* As<sub>2</sub>BaO<sub>8</sub>V in P2<sub>1</sub>/c, temperature: 600 K: r2SCAN+U lattice thermal conductivity (a) 0.87 W/(m K), lattice thermal conductivity (b) 0.92 W/(m K), lattice thermal conductivity (c) 0.96 W/(m K)
* Cr2SeS2 in Immm: r2SCAN electron mass (along b) 0.28 m_e, electron mass (along a) 7.7 m_e, electron mass (along c) 17 m_e